Computed values

MnFePt2Ni4 in Pmm2, +1.6% biaxial strain in the (001) plane, other dimensions held by PBEsol -> mean nearest-neighbour (NN) spacing 2.547 angstrom, minimum first-shell coordination distance d_min of Ni 2.513 angstrom, longest Ni–neighbour distance in the first coordination sphere 2.678 angstrom
monoclinic LaY2 in C2/m, no. 12 by r2SCAN -> average Bader charge of La -0.01 e, average Bader charge of Y 0.11 e
Er6Pd2Al in Immm by r2SCAN -> volumetric mass density 9.15 g cm⁻³, energy relative to the most stable decomposition products 13 meV per atom, electronic DOS g(EF) 0.67 per eV per atom
tetragonal Mg5PdGa4 in P4/mmm, no. 123 by r2SCAN (remark: metallic, and in good metals electrons carry most of the heat) -> K/μ 3.68, compressional wave velocity 4.19 km/s, shear sound velocity 1.87 km/s, average speed of sound 2.11 km/s, Debye temperature (ΘD) 240 K, κL,min 0.64 W/(m·K)
tetragonal MgAg2SiTe4 in I-42m, no. 121 by N12 (remark: without LO-TO splitting) -> maximum zone-center phonon frequency (no LO-TO splitting) 356 cm⁻¹
monoclinic C6H3Cl2OTl in P21/c, no. 14, nitrogen at the oxygen position, in equilibrium with the phases into which the crystal would decompose by r2SCAN+rVV10 with HSE06 band edges -> ΔEf(q = 0) with the Fermi energy at the VBM 2.47 eV, ΔEf(q = -1) with the Fermi energy at the VBM 4.33 eV
tetragonal AgBiCr2O8 in I-4, no. 82 by r2SCAN+SOC (remark: The undoped crystal's own electrons and holes change the coefficient by 10 μV/K or more up to 10¹⁹ per cm³ at 900 K, and the second set's often at heavier doping and lower temperature too. Those values hang on the gap, and on giving electrons and holes the same relaxation time. r2SCAN usually makes a gap too narrow. HSE06 gives these bands a gap of 2.28 eV; The holes are so heavy that they may hop rather than move in bands, which the calculation assumes) -> intrinsic carrier concentration at 900 K 3.7e+17 per cm³
tetragonal CoPd2Au2 in I4/mmm, no. 139 by r2SCAN -> volumetric mass density 14.41 g cm⁻³, energy relative to the most stable decomposition products 59 meV per atom, E_coh 3.98 eV atom⁻¹, electronic DOS g(EF) 0.66 per eV per atom
Sc2NiPd5 in Pbam by r2SCAN -> magnitude of e²qQ/h at the Ni site 18.3 MHz, position of the highest-frequency peak in the nickel NQR spectrum 9.36 MHz
orthorhombic In4SnO7 in Pmn21, no. 31 by derived from G0W0 from HSE06 -> one-shot GW bandgap correction ΔEg on top of HSE06 0.99 eV
Ac2AgIn3 in Cm by r2SCAN -> optical reflectivity R at 450 nm 55 %, optical reflectivity R at 550 nm 55 %, optical reflectivity R at 633 nm 53 %, optical reflectivity R at 650 nm 53 %
CaY2ZrO6 in R3, Zr vacancy, in the growth that favours it most by r2SCAN with HSE06 band edges -> formation energy with the Fermi level at midgap 2.76 eV